DFT results

r²SCAN predicts that zircon-type praseodymium orthovanadate has a volume per atom of 15 Å^3/atom. GGA-PBEsol gives Pb2SSeSn2Te2 [Pm, #6] (remark: without LO-TO splitting) a highest-frequency Γ mode without LO–TO splitting of 158 cm⁻¹. CAM-B3LYP predicts that TeAsI [P21/m] has a calculated bandgap energy of 3.5 eV. r²SCAN predicts that MgS4ScV [Imma, #74] has a m*_DOS (electrons) of 1.1 m0, an effective conduction band density of states (300 K) of 2.9e+19 cm^-3, a gap to the next-higher conduction band in the same spin channel of 0.19 eV, a hole mass of 13 m0, a mdh* of 13 m0 and an effective density of states at the valence band edge at room temperature of 1.2e+21 cm^-3. BEEF-vdW gives Pb5SnZnSe7 [R3m] (-1% uniaxial strain along [0001]) a volume per atom of 29 Å^3/atom. r²SCAN gives YCu2O4 [C2/c] an elastic tensor component C11 of 242 GPa, an elastic tensor component C12 of 116 GPa, an elastic tensor component C13 of 127 GPa, an elastic tensor component C22 of 403 GPa, an elastic tensor component C23 of 123 GPa and an elastic tensor component C33 of 233 GPa. r²SCAN gives Co in an interstitial position in glassy ZrO (atomic ratio Zr:O = 33.3:66.7) (average over defect sites, EF − E_VBM = 0 eV, fcc Co reference) (remark: the same calculation in HSE06 failed its lab check; a learned potential made the glass) a ΔHf of the defect, charge state +4 of -4.50 eV, a ΔHf of the defect, charge state +3 of -4.15 eV, a ΔHf of the defect, charge state +2 of -3.21 eV, a ΔHf of the defect, charge state +1 of -0.86 eV and a ΔHf of the defect, charge state 0 of 2.44 eV. rev-vdW-DF2 predicts that Hf4ZrS10 [P-3m1] has an enthalpy of formation of -1.7 eV/atom.